DFT results

r2SCAN with HSE06 band edges run on Ca2HfO4 in Pbam, Pm on Ca's site (remark: further charges may be stable) finished: number of unpaired electrons outside 4f shells in charge state +1 = 0.00, number of unpaired electrons outside 4f shells in charge state 0 = 1
r2SCAN+rVV10 run on monoclinic Y6SnTe3Se2 in #12 finished: Fermi-level density of states = 0.41 per eV per atom
HSE06 hybrid DFT run on CsGd2F7 in Cmmm finished: computed minimum vertical gap between the valence and conduction bands = 8.63 eV
r2SCAN+U run on Li2CrF6 in P21/c finished: mean Li Bader volume = 2.9 Å3, mean Cr Bader volume = 6.3 Å3, mean F Bader volume = 13.3 Å3
r2SCAN with HSE06 band edges run on orthorhombic calcium titanate, Er_Ca, growth conditions giving the lowest defect formation energy (remark: further charges may be stable; By its imaginary polar vibration the perfect crystal would distort at 0 K, and these numbers are for the undistorted form) finished: ΔH_f (E_F = E_VBM + E_g/2) = -1.87 eV
r2SCAN meta-GGA run on orthorhombic CaAu2Al5 in #71 finished: imaginary part of the interband dielectric function at 0.5 eV = 21, imaginary part of the interband dielectric function at 0.75 eV = 17, imaginary part of the interband dielectric function at 1 eV = 17, imaginary part of the interband dielectric function at 1.25 eV = 20, imaginary part of the interband dielectric function at 1.5 eV = 26, imaginary part of the interband dielectric function at 2 eV = 29
HSE06 + SOC run on orthorhombic ZrCoP in #62 finished: undoped conductivity σ along lattice vector a divided by scattering time τ at 300 K = 16 ×10¹⁸ per Ω m s, undoped conductivity σ along lattice vector a divided by scattering time τ at 600 K = 16 ×10¹⁸ per Ω m s, undoped conductivity σ along lattice vector a divided by scattering time τ at 900 K = 17 ×10¹⁸ per Ω m s, conductivity-to-relaxation-time ratio (undoped, b direction, 300 K) = 30 ×10¹⁸ per Ω m s, conductivity-to-relaxation-time ratio (undoped, b direction, 600 K) = 39 ×10¹⁸ per Ω m s, conductivity-to-relaxation-time ratio (undoped, b direction, 900 K) = 50 ×10¹⁸ per Ω m s
r2SCAN+D3(BJ) run on Cs3AgO2 in Ibam finished: electron effective mass m* = 0.70 mₑ
rVV10 run on monoclinic C32H16O6 in #14, at 1 GPa finished: min. optical phonon freq. at Γ (imag. as negative) = 14.26 cm-1
r2SCAN+rVV10 run on triclinic C12H12N2O16Yb2 in #2 finished: bulk modulus B = 27.7 GPa
r2SCAN+rVV10 and r2SCAN run on HgC4N3H5Cl2 in P21/m finished: electron Fröhlich coupling constant = 4.34, polaronic binding energy of a conduction electron = 95 meV, polaron mass for electrons = 3.2 mₑ, Fröhlich polaron coupling constant for holes = 5.52, average LO phonon energy = 21 meV
HSE06 hybrid DFT run on cubic LaPt4Zn in #216, neutral V_La, 24 atoms per supercell finished: average DOS within approximately ±0.4 eV of the Fermi level = 0.519 states/eV per atom
SOGGA run on PtCo5Al6 in Cmmm, at 4 GPa finished: average DOS within approximately ±0.4 eV of the Fermi level = 0.499 states/eV per atom, spin polarization near the Fermi level = 20.07 %, maximum spin magnetic moment on a single atom = 0.302 Bohr magnetons
r2SCAN meta-GGA run on monoclinic La8CoNi2Ir in #10 finished: Fermi-level density of states = 0.72 per eV per atom
DFT (PBEsol) run on tetragonal UNi2P2 in #139 (remark: doubtful: the average over energy may be far from the value at the Fermi level itself, and can even change the other way) finished: average DOS within approximately ±0.2 eV of the Fermi level = 1.308 states/eV per atom
r2SCAN+rVV10 with HSE06 band edges run on zinc-blende InP in F-43m, interstitial F, in the growth that favours it most (remark: further charges may be stable) finished: ΔH_f (E_F = E_VBM + E_g/2) = 0.91 eV
DFT (PBEsol) run on orthorhombic Al2BP3 in #44 finished: longest Al–neighbour distance in the first coordination sphere = 2.369 Å
r2SCAN meta-GGA run on tetragonal Sr4Sn3O10 in #139 finished: slope of ω(P) for the highest-energy phonon = 7.4 cm-1/GPa, mode Grüneisen parameter γ of the highest optical phonon = 1.43, minimum mode Grüneisen parameter γ_min (ω ≥ 50 cm-1) = 0.33, B = 147 GPa
r2SCAN meta-GGA run on YPd2Cu2Ag in Imm2 finished: formation energy = -0.49 eV per atom
r2SCAN meta-GGA run on Sr2PbH8 in C2/m finished: formation energy = -0.04 eV per atom
r2SCAN shifted to the HSE06 gap run on trigonal Li3SmAs2 in #164 finished: n(0) = 3.33, high-frequency dielectric constant ε_∞ = 11.1, optical constant n at 589 nm = 3.85, long-wavelength birefringence = 0.013, optical birefringence at 589 nm = 0.764, direct absorption onset at α = 1 μm⁻¹ = 1.46 eV
r2SCAN meta-GGA run on cubic Hf3Ru in #223 finished: average DOS within approximately ±0.2 eV of the Fermi level = 1.132 states/eV per atom
r2SCAN meta-GGA run on hexagonal Mg14CoSn in #187 finished: net magnetic moment μ = 0.00 μB per atom
r2SCAN meta-GGA run on monoclinic Ca4Ni3C5 in #12 finished: K_0 = 87 GPa
r2SCAN+rVV10 run on I4/mmm Ba2SnO4(001) on P63/mmc K3P(0001) finished: work of separation = 0.38 J m⁻², shortest interatomic distance across the interface = 2.54 Å, interfacial dipole shift = -0.25 eV
r2SCAN+U and HSE06 run on monoclinic Ca2CrVO6 in #14 finished: high-frequency dielectric constant ε_∞ = 6.11, ionic permittivity = 34.6, refractive index = 2.47, n_max − n_min = 0.031, sub-gap reflectivity R = 0.180, electronic polarizability α_e = 16.0 Å³ per formula unit
r2SCAN+U run on triclinic SrCa7Mn5Ti3O23 in #1 finished: EFG tensor eigenvalue V_zz for Sr = 3.94 ×10²¹ V/m², asymmetry parameter η of the Sr EFG tensor = 0.61, absolute value of the nuclear quadrupole coupling constant of strontium = 29.1 MHz, Sr NQR frequency ν_NQR (highest line) = 4.70 MHz
LAK run on cubic TaNiSi in #216, at 15 GPa finished: computed energy gap = 0.00 eV
r2SCAN+rVV10 run on monoclinic PtRhSe4 in #10 finished: plasma frequency ω_p = 3.96 eV, root-mean-square Fermi velocity = 6.90 ×10⁵ m/s, ρ_0λ product = 22.5 ×10⁻¹⁶ Ω m², minimum plasma energy ħω_p = 3.18 eV, ω_p,max = 4.36 eV, ρλ product along the best axis = 19.3 ×10⁻¹⁶ Ω m²
r2SCAN+U run on rhombohedral Sr3Ga2O6 in #167 finished: mean atomic volume = 16.1 Å3/atom
r2SCAN meta-GGA run on monoclinic Eu2Fe2Ge2C in #12 finished: 5d orbital population per Eu atom (occupied states) = 1.8, 4f orbital population per Eu atom (occupied states) = 6.7, occupied Eu 4f band center relative to the Fermi level = -0.35 eV, 3d orbital population per Fe atom (occupied states) = 6.7, occupied Fe 3d band center relative to the Fermi level = -2.64 eV, 4s orbital population per Ge atom (occupied states) = 1.4
r2SCAN meta-GGA run on monoclinic K2B2S7 in #15 finished: stiffness matrix element C46 = -0.2 GPa